Within r2SCAN, Er₂CrS₄ (Pca2₁) is found to have an energy separation to the next valence band of the same spin of 0.00 eV.

PuP₂IO₈ (C2/m) was studied in r2SCAN, where its energy separation to the next valence band of the same spin equals 0.02 eV.

Within r2SCAN, Y4MnOSe6 (P63mc) is found to have an energy separation to the next valence band of the same spin of 0.00 eV.

Within r2SCAN+U, MgNi(TeO₃)₂ (C2/c) is found to have an energy separation to the next valence band of the same spin of 0.12 eV.

Within r2SCAN+U, Mg₃Ni₃PdO₈ (R3̄m) is found to have an energy separation to the next valence band of the same spin of 0.00 eV.

Within r2SCAN+U, Mn₂GaO₄ (P4₁22) is found to have an energy separation to the next valence band of the same spin of 0.00 eV.

NaCmF₄ (P3) was studied in r2SCAN, where its energy separation to the next valence band of the same spin equals 0.00 eV and its E_VBM − E_VBM(opposite spin) equals 0.05 eV.

Li5Ni3Mn2O10 (P-1) was studied in r2SCAN+U, where its energy separation to the next valence band of the same spin equals 0.01 eV.

Within r2SCAN+U, Na₂NiCoF₈ (Cmmm) is found to have an energy separation to the next valence band of the same spin of 0.06 eV.

TaVO₄ (P2₁/c) was studied in r2SCAN+U, where its energy separation to the next valence band of the same spin equals 0.00 eV.

Within r2SCAN, BaAg₂ZnF₈ (P1̄) is found to have an energy separation to the next valence band of the same spin of 0.11 eV.

Na₂CuRhF₈ (P1̄) was studied in r2SCAN, where its energy separation to the next valence band of the same spin equals 0.12 eV.